Calculated properties

Sr<sub>2</sub>PbF<sub>6</sub> (space group P-3m1) by r2SCAN meta-GGA → cell volume (9 atoms) 149.0 Å³